DFT results

compound; symmetry; functional; remark; total magnetic moment per formula unit [μ_B]
TlCl; Cmcm, no. 63; DFT-r2SCAN; -; 0.00
K2PO4; C2/m, no. 12; DFT-r2SCAN; -; 0.00
Co5RhO8; R-3m, no. 166; r²SCAN+U; -; 0.00
Sm3Tl5; Cmcm; DFT-r2SCAN; 4f moments left out; 0.00